[HSE06+SOC] C₄H₅AgN₄S₂ [No. 2], p-type conduction: Seebeck coefficient α for a doping density of 1e+18/cm³ at 900 K = 733 μV/K, Seebeck coefficient α for a doping density of 1e+19/cm³ at 900 K = 534 μV/K, Seebeck coefficient α for a doping density of 1e+20/cm³ at 900 K = 335 μV/K, Seebeck coefficient α for a doping density of 1e+21/cm³ at 900 K = 127 μV/K
[HSE06+SOC] tetragonal PbTiO3 [P4mm], electrons: Seebeck coefficient α for a doping density of 1e+18/cm³ at 900 K = -704 μV/K, Seebeck coefficient α for a doping density of 1e+19/cm³ at 900 K = -506 μV/K, Seebeck coefficient α for a doping density of 1e+20/cm³ at 900 K = -308 μV/K, Seebeck coefficient α for a doping density of 1e+21/cm³ at 900 K = -118 μV/K
[r²SCAN+SOC] gallium aluminum phosphide (GaAl₃P₄) [No. 215], p-type conduction: Seebeck coefficient α for a doping density of 1e+18/cm³ at 900 K = 727 μV/K, Seebeck coefficient α for a doping density of 1e+19/cm³ at 900 K = 529 μV/K, Seebeck coefficient α for a doping density of 1e+20/cm³ at 900 K = 332 μV/K, Seebeck coefficient α for a doping density of 1e+21/cm³ at 900 K = 150 μV/K
[HSE06+SOC] scandium osmium chloride (Sc₄OsCl₄) [No. 15], p-type conduction: Seebeck coefficient α for a doping density of 1e+18/cm³ at 900 K = 675 μV/K, Seebeck coefficient α for a doping density of 1e+19/cm³ at 900 K = 563 μV/K, Seebeck coefficient α for a doping density of 1e+20/cm³ at 900 K = 366 μV/K, Seebeck coefficient α for a doping density of 1e+21/cm³ at 900 K = 167 μV/K
[HSE06+SOC] calcium cadmium antimonide (CaCd₂Sb₂) [No. 164], p-type conduction: Seebeck coefficient α for a doping density of 1e+18/cm³ at 900 K = 24 μV/K, Seebeck coefficient α for a doping density of 1e+19/cm³ at 900 K = 328 μV/K, Seebeck coefficient α for a doping density of 1e+20/cm³ at 900 K = 176 μV/K
[HSE06+SOC] Cu2CdSiSe2S2 [C2], electrons: Seebeck coefficient α for a doping density of 1e+18/cm³ at 900 K = -425 μV/K, Seebeck coefficient α for a doping density of 1e+19/cm³ at 900 K = -234 μV/K, Seebeck coefficient α for a doping density of 1e+20/cm³ at 900 K = -92 μV/K
[HSE06+SOC] calcium magnesium sulfide (Ca₄MgS₅) [No. 71], electron carriers: Seebeck coefficient α for a doping density of 1e+18/cm³ at 900 K = -641 μV/K, Seebeck coefficient α for a doping density of 1e+19/cm³ at 900 K = -444 μV/K, Seebeck coefficient α for a doping density of 1e+20/cm³ at 900 K = -250 μV/K, Seebeck coefficient α for a doping density of 1e+21/cm³ at 900 K = -90 μV/K
[r²SCAN+SOC] CaSb₂F₁₂ [No. 2], electron carriers: Seebeck coefficient α for a doping density of 1e+18/cm³ at 900 K = -619 μV/K, Seebeck coefficient α for a doping density of 1e+19/cm³ at 900 K = -422 μV/K, Seebeck coefficient α for a doping density of 1e+20/cm³ at 900 K = -229 μV/K, Seebeck coefficient α for a doping density of 1e+21/cm³ at 900 K = -69 μV/K
[HSE06+SOC] Ag2SnTe3 [Cmc21], electrons: Seebeck coefficient α for a doping density of 1e+18/cm³ at 900 K = -171 μV/K, Seebeck coefficient α for a doping density of 1e+19/cm³ at 900 K = -263 μV/K, Seebeck coefficient α for a doping density of 1e+20/cm³ at 900 K = -186 μV/K, Seebeck coefficient α for a doping density of 1e+21/cm³ at 900 K = -83 μV/K
[r²SCAN+SOC] ramsdellite-type TiO₂, electron carriers: Seebeck coefficient α for a doping density of 1e+18/cm³ at 900 K = -843 μV/K, Seebeck coefficient α for a doping density of 1e+19/cm³ at 900 K = -645 μV/K, Seebeck coefficient α for a doping density of 1e+20/cm³ at 900 K = -447 μV/K, Seebeck coefficient α for a doping density of 1e+21/cm³ at 900 K = -253 μV/K
[HSE06+SOC] yttrium scandium oxide (Y₇ScO₁₂) [No. 15], p-type conduction (remark: The holes are so heavy that they may hop rather than move in bands, which the calculation assumes): Seebeck coefficient α for a doping density of 1e+18/cm³ at 900 K = 837 μV/K, Seebeck coefficient α for a doping density of 1e+19/cm³ at 900 K = 638 μV/K, Seebeck coefficient α for a doping density of 1e+20/cm³ at 900 K = 440 μV/K, Seebeck coefficient α for a doping density of 1e+21/cm³ at 900 K = 241 μV/K
[HSE06+SOC] rock-salt AgBr [Fm-3m], holes: Seebeck coefficient α for a doping density of 1e+18/cm³ at 900 K = 814 μV/K, Seebeck coefficient α for a doping density of 1e+19/cm³ at 900 K = 616 μV/K, Seebeck coefficient α for a doping density of 1e+20/cm³ at 900 K = 419 μV/K, Seebeck coefficient α for a doping density of 1e+21/cm³ at 900 K = 231 μV/K
[HSE06+SOC] AgIn(SO₄)₂ [No. 12], p-type conduction (remark: The holes are so heavy that they may hop rather than move in bands, which the calculation assumes): Seebeck coefficient α for a doping density of 1e+18/cm³ at 900 K = 822 μV/K, Seebeck coefficient α for a doping density of 1e+19/cm³ at 900 K = 624 μV/K, Seebeck coefficient α for a doping density of 1e+20/cm³ at 900 K = 425 μV/K, Seebeck coefficient α for a doping density of 1e+21/cm³ at 900 K = 223 μV/K
[HSE06+SOC] 2H-MoSe₂, electron carriers: Seebeck coefficient α for a doping density of 1e+18/cm³ at 900 K = -772 μV/K, Seebeck coefficient α for a doping density of 1e+19/cm³ at 900 K = -575 μV/K, Seebeck coefficient α for a doping density of 1e+20/cm³ at 900 K = -377 μV/K, Seebeck coefficient α for a doping density of 1e+21/cm³ at 900 K = -186 μV/K
[r²SCAN+SOC] chalcopyrite MgSiAs2 [I-42d], holes: Seebeck coefficient α for a doping density of 1e+18/cm³ at 900 K = 685 μV/K, Seebeck coefficient α for a doping density of 1e+19/cm³ at 900 K = 489 μV/K, Seebeck coefficient α for a doping density of 1e+20/cm³ at 900 K = 304 μV/K, Seebeck coefficient α for a doping density of 1e+21/cm³ at 900 K = 151 μV/K
[HSE06+SOC] barium strontium germanide (BaSr₃Ge₂) [No. 26], electron carriers: Seebeck coefficient α for a doping density of 1e+18/cm³ at 900 K = -256 μV/K, Seebeck coefficient α for a doping density of 1e+19/cm³ at 900 K = -279 μV/K, Seebeck coefficient α for a doping density of 1e+20/cm³ at 900 K = -139 μV/K, Seebeck coefficient α for a doping density of 1e+21/cm³ at 900 K = -90 μV/K
[r²SCAN+SOC] yttrium scandium sulfide (Y₃ScS₆) [No. 11], p-type conduction: Seebeck coefficient α for a doping density of 1e+18/cm³ at 900 K = 614 μV/K, Seebeck coefficient α for a doping density of 1e+19/cm³ at 900 K = 418 μV/K, Seebeck coefficient α for a doping density of 1e+20/cm³ at 900 K = 223 μV/K, Seebeck coefficient α for a doping density of 1e+21/cm³ at 900 K = 62 μV/K
[HSE06+SOC] chalcopyrite CuGaS2 [I-42d], electrons: Seebeck coefficient α for a doping density of 1e+18/cm³ at 900 K = -434 μV/K, Seebeck coefficient α for a doping density of 1e+19/cm³ at 900 K = -243 μV/K, Seebeck coefficient α for a doping density of 1e+20/cm³ at 900 K = -93 μV/K
[HSE06+SOC] InSnSbSe [No. 160], electron carriers: Seebeck coefficient α for a doping density of 1e+18/cm³ at 900 K = 19 μV/K, Seebeck coefficient α for a doping density of 1e+19/cm³ at 900 K = 13 μV/K, Seebeck coefficient α for a doping density of 1e+20/cm³ at 900 K = -41 μV/K
[r²SCAN+SOC] Li2PdF6 [P42/mnm], electrons: Seebeck coefficient α for a doping density of 1e+18/cm³ at 900 K = -857 μV/K, Seebeck coefficient α for a doping density of 1e+19/cm³ at 900 K = -658 μV/K, Seebeck coefficient α for a doping density of 1e+20/cm³ at 900 K = -460 μV/K, Seebeck coefficient α for a doping density of 1e+21/cm³ at 900 K = -260 μV/K
[r²SCAN+SOC] silver cadmium gallium telluride (AgCd₂GaTe₄) [No. 121], electron carriers: Seebeck coefficient α for a doping density of 1e+18/cm³ at 900 K = -340 μV/K, Seebeck coefficient α for a doping density of 1e+19/cm³ at 900 K = -171 μV/K, Seebeck coefficient α for a doping density of 1e+20/cm³ at 900 K = -96 μV/K
[HSE06+SOC] YSeF [P21/m], holes: Seebeck coefficient α for a doping density of 1e+18/cm³ at 900 K = 605 μV/K, Seebeck coefficient α for a doping density of 1e+19/cm³ at 900 K = 408 μV/K, Seebeck coefficient α for a doping density of 1e+20/cm³ at 900 K = 218 μV/K, Seebeck coefficient α for a doping density of 1e+21/cm³ at 900 K = 79 μV/K
[HSE06+SOC] Tl2SnAs2S6 [P-3], electrons: Seebeck coefficient α for a doping density of 1e+18/cm³ at 900 K = -522 μV/K, Seebeck coefficient α for a doping density of 1e+19/cm³ at 900 K = -326 μV/K, Seebeck coefficient α for a doping density of 1e+20/cm³ at 900 K = -157 μV/K, Seebeck coefficient α for a doping density of 1e+21/cm³ at 900 K = -56 μV/K
[HSE06+SOC] NaScGe₂O₆ [No. 15], p-type conduction: Seebeck coefficient α for a doping density of 1e+18/cm³ at 900 K = 840 μV/K, Seebeck coefficient α for a doping density of 1e+19/cm³ at 900 K = 641 μV/K, Seebeck coefficient α for a doping density of 1e+20/cm³ at 900 K = 443 μV/K, Seebeck coefficient α for a doping density of 1e+21/cm³ at 900 K = 250 μV/K